trigonal BaMg2P2 (0001)/monoclinic NdNbO4 (010) heterointerface by r2SCAN+rVV10 with HSE06 band edges (remark: 4f levels left out) -> VBM of the film relative to the substrate 3.92 eV, CBM of the film relative to the substrate 0.49 eV
Mg3Ag6Ga [P21/m] by DFT-r2SCAN -> maximum ρλ over the transport axes 17.3 ×10⁻¹⁶ Ω m²
c-BN, complex formed by a B monovacancy and B-site C by DFT-HSE06 -> binding energy (Fermi level at the valence band maximum, energy cost of separating the pair) -0.07 eV, binding energy (Fermi level in the middle of the gap, energy cost of separating the pair) 1.87 eV, binding energy (neutral defects, energy cost of separating the pair) 4.34 eV
AuIn3O6 [P-1] by DFT-r2SCAN -> root mean square displacement (RMSD) of Au along the crystallographic a axis at 298 K 0.066 angstrom, u_rms(Au) along b at 298 K 0.056 angstrom, rms thermal displacement of Au atoms parallel to c at 298 K 0.059 angstrom, root mean square displacement (RMSD) of In along the crystallographic a axis at 298 K 0.064 angstrom, u_rms(In) along b at 298 K 0.068 angstrom, rms thermal displacement of In atoms parallel to c at 298 K 0.073 angstrom